DFT results

compound & symmetry & method & remark & result \\
\hline
ZnMg2O3 & P-3m1 & LDA & - & unit cell volume 54.91 Å³; number of formula units Z 1 \\
TiNiGe2 & Pmn21 & PBEsol & - & unit cell volume (8 atoms) 114.5 Å³ \\
Zn3Rh2La & P6/mmm & PBEsol & - & conventional cell volume 102.3 Å³; number of atoms in the cell 6 \\
NbPI & P3m1 & LDA & - & unit cell volume 65.72 Å³; number of formula units Z 1 \\
soluble anhydrite (anhydrous calcium sulfate) & P6_222 & r2SCAN & - & unit cell volume 265.5 Å³; number of formula units Z 3 \\
BiCs3As2F18 & P-3 & PET-MAD-S 1.6 (machine-learned potential) & - & volume of the conventional unit cell (24 atoms) 425.9 Å³; volume per atom 17.75 Å³ \\
IrCuSrGe2 & I-4m2 & HSE06 & - & volume of the unit cell (Z = 2) 190.1 Å³ \\
TlNdSe2 & R-3m & PET-OMat-S (machine-learned potential) & not the ground state & conventional cell volume (hexagonal axes, 12 atoms) 377.6 Å³ \\
Sr2IrPtIn4 & Amm2 & r2SCAN & - & unit cell volume (Z = 2) 390.8 Å³ \\
SnHfO3 & P2_1/c & HSE06 & - & conventional cell volume (Z = 4) 316.4 Å³ \\
TlCe2O2 & I4/mmm & r²SCAN+rVV10 & - & conventional cell volume 214.4 Å³; number of atoms in the cell 10 \\
AlCoK2F7 & Imma & PBE+U & - & unit cell volume (Z = 4) 625.7 Å³; volume per atom 14.22 Å³ \\
Cu8O2SeS & F-43m & AM05 & - & conventional cell volume (48 atoms) 790.3 Å³ \\
Ag3VO4 (silver orthovanadate) & I-42m & r2SCAN & - & unit cell volume (Z = 2) 242.7 Å³; volume per atom 15.17 Å³ \\
rock-salt ScS & Fm-3m & PET-OMat-S (machine-learned potential) & - & conventional cell volume (Z = 4) 142.4 Å³ \\
CuBC4N4 & P-43m & HSEsol & - & volume of the unit cell (Z = 1) 156.4 Å³ \\
Al2CoLaZn & P4/mmm & r2SCAN & - & volume of the conventional unit cell 94.89 Å³; number of atoms in the cell 5 \\
NbHfCaCsO6 & F-43m & MACE-MPA-0 (machine-learned potential) & - & volume of the conventional unit cell (Z = 4) 568.2 Å³ \\
Zr2SrPbO6 & Cm & PBE & - & volume of the unit cell (Z = 2) 297.1 Å³ \\
MgPt4ZnSb & P4/mmm & HSE12+SOC & - & volume of the unit cell (Z = 1) 116.2 Å³ \\
BaMn3O4 & I-42m & r2SCAN & - & unit-cell volume (Z = 2) 231.7 Å³ \\
WTeMo2O12 & I4mm & PBE & - & volume of the conventional unit cell 449.5 Å³; number of formula units Z 2; volume per atom 14.05 Å³ \\
SnKFI2 & P2_1/m & vdW-DF2 & - & unit-cell volume 358.8 Å³; number of atoms in the cell 10; volume per atom 35.88 Å³ \\
V4SiSe4S4 & I-4m2 & r²SCAN+rVV10 & - & cell volume (26 atoms) 490.1 Å³; volume per atom 18.85 Å³ \\
Sc3Pd2Zn & P4/mmm & vdW-DF3-opt1 & - & unit cell volume (Z = 1) 105.5 Å³ \\
TaZrC2 & R-3m & PBEsol & - & conventional cell volume (hexagonal axes, Z = 3) 140.9 Å³; volume per atom 11.74 Å³ \\
Pt9NiMn2 & P4/mmm & r2SCAN & - & volume of the unit cell (Z = 1) 177.1 Å³ \\
BiNi2SbO8 & Imm2 & r2SCAN & - & cell volume 265.5 Å³; number of atoms in the cell 24 \\
Pd2Ni2TiZrHfAs4 & Pm & r2SCAN & - & conventional cell volume 182.2 Å³; number of formula units Z 1; volume per atom 16.56 Å³ \\
Au4Pt5 & I4/mmm & HSE06 & - & conventional cell volume (18 atoms) 290.5 Å³; volume per atom 16.14 Å³ \\
Al2La3I2 & C2/m & PBE & - & conventional cell volume 923.4 Å³; number of atoms in the cell 28 \\
HfZr2CoNi2Al3 & Amm2 & r2SCAN & - & cell volume V 281.4 Å³; number of formula units Z 2; volume per atom 15.63 Å³ \\